DFT results

At the DFT (PBEsol) level, tetragonal FeCoAl intermetallic (I4mm) (remark: without LO-TO splitting) shows a highest zone-center phonon frequency of 348 cm-1.

According to DFT (PBEsol), orthorhombic K₅H₄F (Immm) (remark: without LO-TO splitting) has a highest zone-center phonon frequency of 763 cm-1.

At the r2SCAN meta-GGA level, rhombohedral silver zirconium fluoride Ag₇Zr₆F₃₁ (R3̄) (remark: has imaginary modes; without LO-TO splitting) shows a highest zone-center phonon frequency of 577 cm-1.

At the HSE06 hybrid DFT level, L21 FeCo₂Ga (+0.75% [111] uniaxial strain) (remark: without LO-TO splitting) shows a highest zone-center phonon frequency of 253 cm-1.